Computed values

Task: estimate the PBEsol+DMFT result for Pt1 Ru1 Y2 Zn1 (space group Imm2).
Answer: electronic heat capacity coefficient γ 6.540 mJ/(mol K²)

Q: What does PBEsol+DMFT give for Ge2 Hf1 Mo1 (space group R3̄m)?
A: The electronic heat capacity coefficient γ is 6.412 mJ/(mol K²).

Task: estimate the PBEsol+DMFT result for Ga1 Mg2 O6 Pd1 (space group R3).
Answer: electronic heat capacity coefficient γ 27.06 mJ/(mol K²)

Task: estimate the PBEsol+DMFT result for titanium monotelluride (TiTe) (space group I4₁md).
Answer: electronic heat capacity coefficient γ 0.926 mJ/(mol K²)